Simulation summary

Y<sub>6</sub>C<sub>2</sub>NS<sub>3</sub> [C2/m] | DFT-r2SCAN | average Y Bader charge 1.86 e | average C Bader charge -2.31 e | average N Bader charge -2.01 e | average S Bader charge -1.51 e
Zr<sub>3</sub>Fe<sub>8</sub>Co [R3m] | DFT-r2SCAN | average Zr Bader charge 1.41 e | average Fe Bader charge -0.50 e | average Co Bader charge -0.25 e
LaAu<sub>5</sub>Si<sub>2</sub> [Immm] | DFT-r2SCAN | average La Bader charge 1.75 e | average Au Bader charge -0.65 e | average Si Bader charge 0.76 e
TiNbMo4 [Cmmm] | DFT-r2SCAN | average Ti Bader charge 1.19 e | average Nb Bader charge 0.48 e | average Mo Bader charge -0.42 e
C16H19NO3 [P-1] | r²SCAN+rVV10 | average C Bader charge 0.15 e | average H Bader charge 0.08 e | average O Bader charge -1.06 e | average N Bader charge -0.61 e
CrGa [R-3m] | DFT-r2SCAN | average Cr Bader charge 0.38 e | average Ga Bader charge -0.38 e
Hf3Zn3Al [Imm2] | DFT-r2SCAN | average Hf Bader charge 1.06 e | average Zn Bader charge -1.14 e | average Al Bader charge 0.26 e
BaIrO3 [C2/c] | DFT-r2SCAN | average Ir Bader charge 1.70 e | average O Bader charge -1.10 e